Calculated properties

Calculations on ordered Mg$_3$Ga$_{0.5}$Al$_{0.5}$ (P4/mmm) with r2SCAN+SOC yield a volume of the unit cell of 163.1 Å³ and a number of atoms in the cell of 8. Calculations on Pt$_2$SeS$_2$Te (P1) with rVV10 yield a volume of the unit cell of 127.8 Å³, a number of formula units Z of 1 and a volume per atom of 21.29 Å³. Calculations on FePd2Au (P4/mmm) with r2SCAN yield a volume of the unit cell of 60.44 Å³, a number of atoms in the cell of 4 and a volume per atom of 15.11 Å³. With MACE-MPA-0 (machine-learned potential), we obtain for ZnHg$_3$S$_3$Se (Pm) a volume of the unit cell of 208.7 Å³, a number of formula units Z of 1 and a volume per atom of 26.08 Å³. With SevenNet-0 (machine-learned potential), we obtain for Co4B3 (C2/c) a volume of the unit cell (Z = 4) of 232.2 Å³. With LDA, we obtain for ZrCO$_4$ (I4$_1$/amd) a volume of the unit cell of 218.4 Å³ and a number of formula units Z of 4. Calculations on Ni$_8$PtFe$_3$ (Pmmm) with PBEsol yield a volume of the unit cell (Z = 1) of 132.8 Å³. Calculations on BiIn2O2F5 (Pnma) with r2SCAN+rVV10 yield a volume of the unit cell of 517.2 Å³ and a number of formula units Z of 4. Calculations on PtRhNi (P3m1) with r2SCAN yield a volume of the unit cell of 81.64 Å³ and a number of atoms in the cell of 6. With PBEsol, we obtain for Cr$_3$Ta$_5$ (P4/mmm) a volume of the unit cell (Z = 1) of 121.5 Å³ and a volume per atom of 15.19 Å³. With r2SCAN, we obtain for Fe$_2$MgAs$_2$ (P2$_1$/m) a volume of the unit cell (Z = 2) of 187.6 Å³. Calculations on FeBi$_3$Sr$_2$O$_{12}$ (P-31m) with HSE06 yield a volume of the unit cell (Z = 2) of 542.2 Å³ and a volume per atom of 15.06 Å³.